- HfSiO4 (Fmmm): SevenNet-0 (machine-learned potential) unit cell volume 1150 Å³, number of formula units Z 8, volume per atom 23.96 Å³
- O1-NiO2 (P-3m1): r²SCAN+rVV10 unit cell volume 28.59 Å³, number of formula units Z 1, volume per atom 9.531 Å³
- Mn2CuAl5 (Amm2): SevenNet-l3i5 (machine-learned potential) unit cell volume 443.5 Å³, number of formula units Z 4
- C15H11BrO3S (P-1): r²SCAN+rVV10 unit cell volume 645.4 Å³, number of formula units Z 2, volume per atom 10.41 Å³
- PtCOCl2 (P42/m): r²SCAN+D4 unit cell volume 433.0 Å³, number of formula units Z 4, volume per atom 21.65 Å³
- Zr3Al3Si2C4 (P-3m1): HSE unit cell volume (12 atoms) 162.8 Å³
- ordered PbSi0.25Ge0.75 (R3m): GGA-PBEsol unit cell volume (hexagonal axes, 24 atoms) 705.6 Å³
- ZrSn2O6 (P-31m): r²SCAN unit cell volume 110.0 Å³, number of formula units Z 1
- Pt6Cu8SnPb (P-1): GGA-PBEsol unit cell volume 225.6 Å³, number of formula units Z 1
- cadmium dolomite (CdMgC2O6): MACE-MPA-0+D3(BJ) (machine-learned potential) unit cell volume (hexagonal axes) 316.2 Å³, number of formula units Z 3
- TaTiSi (I4/mmm): HISS unit cell volume (12 atoms) 184.4 Å³
- Sr3CoO5 (I4/mcm): r²SCAN unit cell volume 527.0 Å³, number of atoms in the cell 36
- BiSb (P21/m): MACE-MPA-0 (machine-learned potential) unit cell volume 139.6 Å³, number of atoms in the cell 4
- MgBH5 (C2/c): r²SCAN unit cell volume (28 atoms) 244.5 Å³
- TiPd7 (Fm-3m): PET-OMat-S (machine-learned potential) unit cell volume 487.3 Å³, number of formula units Z 4, volume per atom 15.23 Å³
- Hf4RhCu (P4/mmm): PET-MAD-S 1.6 (machine-learned potential) unit cell volume 111.8 Å³, number of atoms in the cell 6